DFT results

Q: What does DFT-r2SCAN give for MgZrAgAu (F4̄3m, #216)?
A: The cell volume is 300.0 Å³ and the number of formula units Z is 4.